According to r²SCAN+rVV10, ordered Cs3Te0.5S0.5 [Imm2] has a bulk modulus B of 7 GPa. At the r²SCAN+rVV10 level, a-Hf0.75Sr0.19Al0.06O1.124N0.437 (remark: a learned potential made the glass; this method failed its lab check; its conductivities tend to be low) shows a κAF(600 K) of 0.818 W/(m K). At the DFT (r2SCAN) level, Li4RuH6 [R-3c] (T/K = 300) shows a phonon thermal conductivity of 3.5 W/(m K), a lattice thermal conductivity κl in the absence of isotopic disorder of 3.5 W/(m K), a lattice thermal conductivity at a grain size of 100 nm of 3.0 W/(m K), a thermal diffusivity due to phonons of 1.3 mm²/s and a CV per unit volume of 2.62 MJ/(m³ K). At the DFT (r2SCAN) level, Sr2PN3 [Cmce] shows a stiffness matrix element C11 of 286 GPa, a stiffness matrix element C12 of 36.7 GPa, a stiffness matrix element C13 of 58.7 GPa, a stiffness matrix element C22 of 189 GPa, a stiffness matrix element C23 of 63.1 GPa and a stiffness matrix element C33 of 224 GPa. According to r²SCAN+rVV10, C8H17NO2 [P2_1] has a me* along [10−1] of 2.3 mₑ, an electron effective mass along [010] of 4.9 mₑ and an electron effective mass me* at 24° to [101] of 10 mₑ. At the DFT (r2SCAN) level, BaAg6Sn6 [Immm] shows a real part of the dielectric function at 633 nm of -12 and an optical dielectric constant (imaginary part, 633 nm) of 24. According to r²SCAN+rVV10, (NH4)2CdNi(SCN)6 [P2_1/c] has a magnetic moment per atom of 0.07 Bohr magnetons per atom. At the r²SCAN+rVV10 shifted to the HSE06 gap level, Cs2LiCl3 [Cmcm] shows a long-wavelength limit of the optical refractive index n∞ of 1.64, an ε_inf of 2.70, a n at 589 nm of 1.66, a long-wavelength birefringence of 0.008, a 589 nm birefringence of 0.009 and an Abbe number of 50. At the DFT (r2SCAN) level, a V_{Sc} (q = 0) center in ScCoB4 [Pbam] (Sc-rich growth conditions) shows a formation energy E_f of 4.67 eV. According to PBEsol+DMFT at 600 K with a fixed double counting, paramagnetic, Ni3Pd5Ag [Cmmm] has a gap in the paramagnetic DMFT spectral function of 0.0 eV, a highest DMFT-calculated instantaneous local moment along the quantization axis of 1.07 Bohr magnetons and a maximum single-axis long-lived local moment of the paramagnetic phase from DMFT of 0.72 Bohr magnetons. According to SCAN, NiInSn [P4mm] (4 GPa) (remark: doubtful) has a DOS within ~0.2 eV of EF of 0.332 states/eV per atom. At the r²SCAN+rVV10 with HSE06 band edges level, a film of fcc Pd(111) on trigonal SrMg2Sb2(0001) (remark: this method failed a lab check: a barrier's change between two metals on one substrate) shows an n-type Schottky barrier height of 0.58 eV and a p-type Schottky barrier height of 0.72 eV. At the r²SCAN+rVV10 level, Sr4GeI4 [C2/m] shows an average net Bader charge per Sr atom of 1.43 e, an average net Bader charge per Ge atom of -2.40 e and an average net Bader charge per I atom of -0.83 e. At the hybrid DFT (HSE06) level, a Cl_{S} center in ordered BaSe0.25S0.75 [Cmmm] (4e (0.25, 0.25, 0)) (remark: further charges may be stable) shows a (+/0) defect level above the top of the valence band of 2.96 eV and a (+/0) defect level below the bottom of the conduction band of 0.04 eV. According to rMS-RPBEl, CuSiSO2 [Pmc2_1] (4 GPa) (remark: doubtful: the k-mesh, or the interpolation on it, may be too coarse) has a magnetic moment per atom of 0.08 Bohr magnetons per atom. According to r²SCAN+rVV10 with HSE06 band edges, orthorhombic BaCl2(001) grown on β-FeSi2(010) has a barrier height for holes going from BaCl2 to FeSi2 of -3.42 eV and a barrier height for electrons going from FeSi2 to BaCl2 of 1.21 eV. According to r²SCAN+rVV10, rocksalt CaSe (T/K = 600) has an upper cut-off frequency enclosing 50% of the integrated spectral thermal conductivity κ(ω) for 100 nm grains of 100 cm⁻¹ and an upper cut-off frequency enclosing 90% of the integrated spectral thermal conductivity κ(ω) for 100 nm grains of 142 cm⁻¹. At the r²SCAN+rVV10 level, the Mössbauer hyperfine parameters of 193Ir in CoIrCl6 [P1] shows an Ir isomer shift relative to Ir metal of -1.20 mm/s. At the r²SCAN + spin-orbit coupling level, electron transport in GaS [R-3m] shows a Seebeck coefficient S at T = 300 K and doping concentration 1e+18 cm⁻³ of -556 μV/K, a Seebeck coefficient S at T = 300 K and doping concentration 1e+19 cm⁻³ of -359 μV/K, a Seebeck coefficient S at T = 300 K and doping concentration 1e+20 cm⁻³ of -174 μV/K and a Seebeck coefficient S at T = 300 K and doping concentration 1e+21 cm⁻³ of -56 μV/K. At the hybrid DFT (HSE06) level, wolframite InNbO4 shows a calculated direct gap Eg,dir of 4.948 eV. At the DFT (r2SCAN) level, La2MgZrO [P4/mmm] shows a density of electronic states at εF of 0.73 per eV per atom. According to DFT (r2SCAN), Zr3GaN [Cmcm] has a bulk modulus B of 153 GPa. At the r²SCAN + spin-orbit coupling level, LiSnSbS4 [Imma] shows a spin-splitting energy ΔE (VB) of 0.00 meV, a valence-band spin-splitting coefficient α of 0.00 eV Å, a conduction-band spin splitting Δc of 0.00 meV and a conduction band spin splitting parameter αc of 0.00 eV Å. At the r²SCAN+rVV10 level, BeAl2Sn2N4 [Pmc2_1] shows a mean atomic volume of 12.8 Å3/atom. At the hybrid DFT (HSE06) level, PbZn5S4Te2 [Cm] shows a formation enthalpy of -0.68 eV per atom. At the hybrid DFT (HSE06) level, C2H2N6 [P2_1/c] shows a calculated electronic band gap of 4.46 eV. At the r²SCAN+rVV10 level, Rb3Sc2PuS6 [C2/m] shows an average Bader volume per Rb atom of 26.5 Å3, an average Bader volume per Sc atom of 10.5 Å3, an average Bader volume per Pu atom of 20.3 Å3 and an average Bader volume per S atom of 30.8 Å3. At the DFT (r2SCAN) level, GdNiAl [P-62m] shows a volume magnetization μ0M of 1.56 T and a spin polarization at EF of 5 %. According to HSE06 + spin-orbit coupling, Ba2Ca2BiSbO [I4mm] has an intrinsic Seebeck coefficient along the a axis at 300 K of 14 μV/K, an intrinsic Seebeck coefficient along the a axis at 600 K of 9 μV/K, an intrinsic Seebeck coefficient along the a axis at 900 K of 3 μV/K, a Sc (undoped, 300 K) of -506 μV/K, a Sc (undoped, 600 K) of -389 μV/K and a Sc (undoped, 900 K) of -301 μV/K. At the DFT (r2SCAN) level, ordered Ba0.75Sr0.25F2 [I4/mmm] shows a Vzz(Sr) of 0.019 ×10²¹ V/m², a η of the EFG at Sr of 0.00, a Sr NQCC (absolute value) of 0.143 MHz, a position of the highest-frequency peak in the strontium NQR spectrum of 0.024 MHz, a Vzz(F) of 0.64 ×10²¹ V/m² and a η of the EFG at F of 0.29. According to DFT (r2SCAN), a dilute Sr_{Ru} center in RuO2 [P4_2/mnm] (remark: with a chemical potential of -1.38 eV for the replaced atom) has a solution energy relative to the elemental solute of -3.42 eV. According to DFT (r2SCAN), La8Mg2Zn [C2/m] has an average Bader volume per La atom of 34.1 Å3, an average Bader volume per Mg atom of 30.2 Å3 and an average Bader volume per Zn atom of 34.7 Å3.